Ag6Zn12Al (space group R-3) was studied in DFT (r2SCAN), where its plasma energy ħω_p equals 4.45 eV, its root mean square (RMS) electron velocity on the Fermi surface equals 8.05 ×10⁵ m/s, its product of resistivity and mean free path equals 21.7 ×10⁻¹⁶ Ω m², its ω_p,min equals 4.39 eV, its ħω_p (max) equals 4.57 eV and its resistivity × MFP along the best axis equals 21.3 ×10⁻¹⁶ Ω m².
Fe2Ni3Pd4 (space group C2/m) was studied in DFT (r2SCAN), where its plasma energy ħω_p equals 5.43 eV, its root mean square (RMS) electron velocity on the Fermi surface equals 4.03 ×10⁵ m/s, its product of resistivity and mean free path equals 10.1 ×10⁻¹⁶ Ω m², its ω_p,min equals 4.67 eV, its ħω_p (max) equals 6.15 eV and its resistivity × MFP along the best axis equals 7.24 ×10⁻¹⁶ Ω m².
Sr3ScIn12 (space group #123) was studied in DFT (r2SCAN), where its plasma energy ħω_p equals 5.34 eV, its root mean square (RMS) electron velocity on the Fermi surface equals 7.99 ×10⁵ m/s, its product of resistivity and mean free path equals 14.7 ×10⁻¹⁶ Ω m², its ω_p,min equals 4.97 eV, its ħω_p (max) equals 5.52 eV and its resistivity × MFP along the best axis equals 13.9 ×10⁻¹⁶ Ω m².
Within DFT (r2SCAN), TmMn6Ge6 (space group #191) is found to have a plasma energy ħω_p of 2.06 eV, a root mean square (RMS) electron velocity on the Fermi surface of 3.25 ×10⁵ m/s, a product of resistivity and mean free path of 39.4 ×10⁻¹⁶ Ω m², an ω_p,min of 1.25 eV, a ħω_p (max) of 2.36 eV and a resistivity × MFP along the best axis of 30.5 ×10⁻¹⁶ Ω m².
Ta4Nb2C3P3 (space group #15) was studied in DFT (r2SCAN), where its plasma energy ħω_p equals 4.77 eV, its root mean square (RMS) electron velocity on the Fermi surface equals 6.30 ×10⁵ m/s, its product of resistivity and mean free path equals 14.2 ×10⁻¹⁶ Ω m², its ω_p,min equals 4.70 eV, its ħω_p (max) equals 4.83 eV and its resistivity × MFP along the best axis equals 14.0 ×10⁻¹⁶ Ω m².
Within DFT (r2SCAN), W5Mo3 (space group P4/mmm) is found to have a plasma energy ħω_p of 7.14 eV, a root mean square (RMS) electron velocity on the Fermi surface of 8.56 ×10⁵ m/s, a product of resistivity and mean free path of 8.92 ×10⁻¹⁶ Ω m², an ω_p,min of 7.01 eV, a ħω_p (max) of 7.20 eV and a resistivity × MFP along the best axis of 8.77 ×10⁻¹⁶ Ω m².
Within DFT (r2SCAN), SrAl2 (space group #129) is found to have a plasma energy ħω_p of 2.20 eV, a root mean square (RMS) electron velocity on the Fermi surface of 5.11 ×10⁵ m/s, a product of resistivity and mean free path of 58.9 ×10⁻¹⁶ Ω m², an ω_p,min of 0.82 eV, a ħω_p (max) of 2.63 eV and a resistivity × MFP along the best axis of 42.8 ×10⁻¹⁶ Ω m².
SnTaV2O8 (space group #65) was studied in r²SCAN+U, where its plasma energy ħω_p equals 0.72 eV, its root mean square (RMS) electron velocity on the Fermi surface equals 1.40 ×10⁵ m/s, its product of resistivity and mean free path equals 142 ×10⁻¹⁶ Ω m², its ω_p,min equals 0.52 eV, its ħω_p (max) equals 0.99 eV and its resistivity × MFP along the best axis equals 79.4 ×10⁻¹⁶ Ω m².
GaBi (space group #129) was studied in r²SCAN+rVV10, where its plasma energy ħω_p equals 7.56 eV, its root mean square (RMS) electron velocity on the Fermi surface equals 11.1 ×10⁵ m/s, its product of resistivity and mean free path equals 10.5 ×10⁻¹⁶ Ω m², its ω_p,min equals 3.42 eV, its ħω_p (max) equals 8.94 eV and its resistivity × MFP along the best axis equals 7.94 ×10⁻¹⁶ Ω m².
CrMn2CuN (space group #115) was studied in DFT (r2SCAN), where its plasma energy ħω_p equals 2.98 eV, its root mean square (RMS) electron velocity on the Fermi surface equals 3.53 ×10⁵ m/s, its product of resistivity and mean free path equals 20.3 ×10⁻¹⁶ Ω m², its ω_p,min equals 1.78 eV, its ħω_p (max) equals 3.43 eV and its resistivity × MFP along the best axis equals 15.6 ×10⁻¹⁶ Ω m².
NiPd2Pt9 (space group #123) was studied in DFT (r2SCAN), where its plasma energy ħω_p equals 5.98 eV, its root mean square (RMS) electron velocity on the Fermi surface equals 3.92 ×10⁵ m/s, its ω_p,min equals 5.49 eV and its ħω_p (max) equals 6.21 eV.
Within DFT (r2SCAN), LaMgNi4 (space group #216) is found to have a plasma energy ħω_p of 3.16 eV, a root mean square (RMS) electron velocity on the Fermi surface of 3.02 ×10⁵ m/s, a product of resistivity and mean free path of 16.4 ×10⁻¹⁶ Ω m² and a degree of transport spin polarisation of -30 %.
NiPt3 (space group #44) was studied in DFT (r2SCAN), where its plasma energy ħω_p equals 6.03 eV, its root mean square (RMS) electron velocity on the Fermi surface equals 4.69 ×10⁵ m/s, its product of resistivity and mean free path equals 7.38 ×10⁻¹⁶ Ω m², its ω_p,min equals 5.04 eV, its ħω_p (max) equals 7.10 eV and its resistivity × MFP along the best axis equals 5.37 ×10⁻¹⁶ Ω m².
Fe2Co3Al (space group Cmmm) was studied in DFT (r2SCAN), where its plasma energy ħω_p equals 5.51 eV, its root mean square (RMS) electron velocity on the Fermi surface equals 8.88 ×10⁵ m/s, its product of resistivity and mean free path equals 14.8 ×10⁻¹⁶ Ω m², its ω_p,min equals 5.33 eV, its ħω_p (max) equals 5.78 eV and its resistivity × MFP along the best axis equals 13.7 ×10⁻¹⁶ Ω m².
Within DFT (r2SCAN), Fe2Si (space group #123) is found to have a plasma energy ħω_p of 3.88 eV, a root mean square (RMS) electron velocity on the Fermi surface of 3.49 ×10⁵ m/s, a product of resistivity and mean free path of 13.0 ×10⁻¹⁶ Ω m², an ω_p,min of 2.94 eV, a ħω_p (max) of 4.28 eV and a resistivity × MFP along the best axis of 11.0 ×10⁻¹⁶ Ω m².
Within DFT (r2SCAN), Mn2Si (space group #71) is found to have a plasma energy ħω_p of 3.19 eV, a root mean square (RMS) electron velocity on the Fermi surface of 3.24 ×10⁵ m/s, a product of resistivity and mean free path of 16.4 ×10⁻¹⁶ Ω m², an ω_p,min of 2.89 eV, a ħω_p (max) of 3.35 eV and a resistivity × MFP along the best axis of 14.3 ×10⁻¹⁶ Ω m².
Ag3TeS3 (space group #11) was studied in DFT (r2SCAN), where its plasma energy ħω_p equals 2.30 eV, its root mean square (RMS) electron velocity on the Fermi surface equals 4.16 ×10⁵ m/s, its product of resistivity and mean free path equals 44.9 ×10⁻¹⁶ Ω m², its ω_p,min equals 0.59 eV, its ħω_p (max) equals 3.78 eV and its resistivity × MFP along the best axis equals 18.1 ×10⁻¹⁶ Ω m².
Within DFT (r2SCAN), MgCoRu2C (space group #123) is found to have a plasma energy ħω_p of 3.20 eV, a root mean square (RMS) electron velocity on the Fermi surface of 2.63 ×10⁵ m/s, a product of resistivity and mean free path of 14.1 ×10⁻¹⁶ Ω m², an ω_p,min of 2.62 eV, a ħω_p (max) of 3.46 eV and a resistivity × MFP along the best axis of 12.4 ×10⁻¹⁶ Ω m².
Pd7Zn3 (space group C2/m) was studied in DFT (r2SCAN), where its plasma energy ħω_p equals 3.97 eV, its root mean square (RMS) electron velocity on the Fermi surface equals 4.69 ×10⁵ m/s, its product of resistivity and mean free path equals 16.6 ×10⁻¹⁶ Ω m², its ω_p,min equals 3.38 eV, its ħω_p (max) equals 4.41 eV and its resistivity × MFP along the best axis equals 13.6 ×10⁻¹⁶ Ω m².
Sc2Ag2Ga3 (space group #63) was studied in DFT (r2SCAN), where its plasma energy ħω_p equals 3.60 eV, its root mean square (RMS) electron velocity on the Fermi surface equals 4.07 ×10⁵ m/s, its product of resistivity and mean free path equals 16.4 ×10⁻¹⁶ Ω m², its ω_p,min equals 2.63 eV, its ħω_p (max) equals 4.80 eV and its resistivity × MFP along the best axis equals 9.51 ×10⁻¹⁶ Ω m².
MgCo6As3P (space group #38) was studied in DFT (r2SCAN), where its plasma energy ħω_p equals 1.41 eV, its root mean square (RMS) electron velocity on the Fermi surface equals 1.77 ×10⁵ m/s, its product of resistivity and mean free path equals 48.3 ×10⁻¹⁶ Ω m², its ω_p,min equals 0.44 eV, its ħω_p (max) equals 2.15 eV and its resistivity × MFP along the best axis equals 22.4 ×10⁻¹⁶ Ω m².
NiSnSb (space group #31) was studied in DFT (r2SCAN), where its plasma energy ħω_p equals 5.10 eV, its root mean square (RMS) electron velocity on the Fermi surface equals 8.53 ×10⁵ m/s, its product of resistivity and mean free path equals 16.8 ×10⁻¹⁶ Ω m², its ω_p,min equals 3.29 eV, its ħω_p (max) equals 6.41 eV and its resistivity × MFP along the best axis equals 10.3 ×10⁻¹⁶ Ω m².
Ni6GaGe (space group #225) was studied in DFT (r2SCAN), where its plasma energy ħω_p equals 2.83 eV, its root mean square (RMS) electron velocity on the Fermi surface equals 2.27 ×10⁵ m/s, its product of resistivity and mean free path equals 17.1 ×10⁻¹⁶ Ω m² and its degree of transport spin polarisation equals 12 %.
Mn3Al (space group #139) was studied in DFT (r2SCAN), where its plasma energy ħω_p equals 3.18 eV, its root mean square (RMS) electron velocity on the Fermi surface equals 3.10 ×10⁵ m/s, its product of resistivity and mean free path equals 16.3 ×10⁻¹⁶ Ω m², its ω_p,min equals 2.94 eV, its ħω_p (max) equals 3.62 eV and its resistivity × MFP along the best axis equals 15.8 ×10⁻¹⁶ Ω m².
Sc4BiAsTe2 (space group #10) was studied in DFT (r2SCAN), where its plasma energy ħω_p equals 3.20 eV, its root mean square (RMS) electron velocity on the Fermi surface equals 4.25 ×10⁵ m/s, its product of resistivity and mean free path equals 21.5 ×10⁻¹⁶ Ω m², its ω_p,min equals 2.74 eV, its ħω_p (max) equals 3.58 eV and its resistivity × MFP along the best axis equals 17.3 ×10⁻¹⁶ Ω m².
SrNi2In (space group #166) was studied in DFT (r2SCAN), where its plasma energy ħω_p equals 4.86 eV, its root mean square (RMS) electron velocity on the Fermi surface equals 5.40 ×10⁵ m/s, its product of resistivity and mean free path equals 11.7 ×10⁻¹⁶ Ω m², its ω_p,min equals 2.41 eV, its ħω_p (max) equals 5.70 eV and its resistivity × MFP along the best axis equals 8.64 ×10⁻¹⁶ Ω m².
Y2Sn3 (space group #83) was studied in DFT (r2SCAN), where its plasma energy ħω_p equals 3.19 eV, its root mean square (RMS) electron velocity on the Fermi surface equals 4.93 ×10⁵ m/s, its product of resistivity and mean free path equals 26.2 ×10⁻¹⁶ Ω m², its ω_p,min equals 2.53 eV, its ħω_p (max) equals 3.48 eV and its resistivity × MFP along the best axis equals 23.1 ×10⁻¹⁶ Ω m².
Within DFT (r2SCAN), TiIrZn (space group #63) is found to have a plasma energy ħω_p of 4.83 eV, a root mean square (RMS) electron velocity on the Fermi surface of 6.06 ×10⁵ m/s, a product of resistivity and mean free path of 13.6 ×10⁻¹⁶ Ω m², an ω_p,min of 3.12 eV, a ħω_p (max) of 6.09 eV and a resistivity × MFP along the best axis of 9.54 ×10⁻¹⁶ Ω m².
Within DFT (r2SCAN), Y2HfIr4Si3 (space group P-4m2) is found to have a plasma energy ħω_p of 3.18 eV, a root mean square (RMS) electron velocity on the Fermi surface of 4.36 ×10⁵ m/s, a product of resistivity and mean free path of 21.9 ×10⁻¹⁶ Ω m², an ω_p,min of 2.56 eV, a ħω_p (max) of 3.45 eV and a resistivity × MFP along the best axis of 18.4 ×10⁻¹⁶ Ω m².
RhCuZn2 (space group #225) was studied in DFT (r2SCAN), where its plasma energy ħω_p equals 7.13 eV, its root mean square (RMS) electron velocity on the Fermi surface equals 8.03 ×10⁵ m/s and its product of resistivity and mean free path equals 8.50 ×10⁻¹⁶ Ω m².
Within r²SCAN+rVV10, In3Sb2 (space group #164) is found to have a plasma energy ħω_p of 4.39 eV, a root mean square (RMS) electron velocity on the Fermi surface of 8.15 ×10⁵ m/s, a product of resistivity and mean free path of 22.0 ×10⁻¹⁶ Ω m², an ω_p,min of 3.55 eV, a ħω_p (max) of 4.75 eV and a resistivity × MFP along the best axis of 19.1 ×10⁻¹⁶ Ω m².
Mg8Ir2In (space group #12) was studied in DFT (r2SCAN), where its plasma energy ħω_p equals 4.25 eV, its root mean square (RMS) electron velocity on the Fermi surface equals 6.91 ×10⁵ m/s, its product of resistivity and mean free path equals 19.7 ×10⁻¹⁶ Ω m², its ω_p,min equals 3.67 eV, its ħω_p (max) equals 4.62 eV and its resistivity × MFP along the best axis equals 17.2 ×10⁻¹⁶ Ω m².